First-principles data

InYOSe2 in No. 129 by DFT-r2SCAN => bulk elastic modulus 77 GPa
IrPt2RbSe6 in No. 193 by r2SCAN+rVV10 => bulk elastic modulus 31 GPa
Al4GaCuSe8 in No. 111 by DFT-r2SCAN => bulk elastic modulus 46 GPa
Ga2PdLa in No. 65 by DFT-r2SCAN => bulk elastic modulus 90 GPa
3R-CrCuO2 by PBEsol, Reuss's bound, as under hydrostatic pressure => bulk elastic modulus 132 GPa [expt.: bulk modulus = 156 GPa (delafossite, rhombohedral, powder, high-pressure XRD)]
Sc9Sb5O5 in No. 85 by r2SCAN+rVV10 => bulk elastic modulus 99 GPa
Co2Ge3 in No. 15 by PET-OMat-S (machine-learned potential) => bulk elastic modulus 115 GPa
InPdZr in No. 194 by DFT-HSE06 => bulk elastic modulus 125 GPa